Computed values

Q: What does r2SCAN+rVV10 give for Rb4ScSbCl12 (P4/mmm)?
A: The Rb 4p orbital occupancy per atom is 6.0, the Rb 4p-band center vs. VBM (occupied states) is -8.90 eV, the Sc 3d orbital occupancy per atom is 1.5, the Sb 5s orbital occupancy per atom is 1.3, the Sb 5s-band center vs. VBM (occupied states) is -11.14 eV and the Sb 5p orbital occupancy per atom is 2.2.

Task: estimate the r2SCAN with HSE06 band edges result for chlorine replacing oxygen in silver metagermanate (Ag2GeO3) (P212121) (4a site at x = 0.15, y = 0.92, z = 0.96, in equilibrium with the competing phases the host would decompose into) (remark: further charges may be stable).
Answer: formation energy ΔEf with the Fermi level at the center of the bandgap 1.83 eV